r2SCAN with HSE06 band edges predicts that substitutional F on the O site (FO) in monoclinic hafnium molybdate [C2/c] (8f site at (0.09, 0.11, 0.58), most favorable growth conditions for the defect) (remark: further charges may be stable) has a midgap formation energy of -0.04 eV.
r2SCAN+rVV10 with HSE06 band edges gives substitutional La on the Sr site (LaSr) in Sr2MgAs2 (strontium magnesium arsenide) [Cmc21] (at (0, 0.04, 0) on Wyckoff site 4a, growth optimized to form this defect) (remark: further charges may be stable) a midgap formation energy of 0.08 eV.
r2SCAN with HSE06 band edges gives Al on Ca's site in Ca3Al2O6 [I4/mmm] (site 2a at 0 0 0, in the growth that favours it most) a midgap formation energy of 0.60 eV.
r2SCAN with HSE06 band edges predicts that Ga on Ge's site in Ba2Ge [Pnma] (in the growth that favours it most) has a midgap formation energy of 0.28 eV.
r2SCAN with HSE06 band edges predicts that substitutional Eu on the Sr site (EuSr) in SrLi2GeS4 [I-42m] (defect formation energy minimized over growth conditions) has a midgap formation energy of -0.03 eV.
r2SCAN+rVV10 with HSE06 band edges gives the Ge vacancy (VGe) in In2CdGeAs4 [I-42m] (defect formation energy minimized over growth conditions) a midgap formation energy of 1.85 eV.
r2SCAN with HSE06 band edges gives F on O's site in Mg2Mo3O8 [P63mc] (site 6c at 0.49 0.51 0.58, in the growth that favours it most) (remark: further charges may be stable) a midgap formation energy of 0.58 eV.
r2SCAN with HSE06 band edges gives substitutional P on the Si site (PSi) in CuTb3SiSe7 [P63] (defect formation energy minimized over growth conditions) a midgap formation energy of 0.58 eV.